DFT results

We ran r²SCAN on Ca<sub>3</sub>Ga<sub>3</sub>Al in C2/m and found that its interband ε2 (3 eV) is 12 and its interband ε2 (5 eV) is 5.4.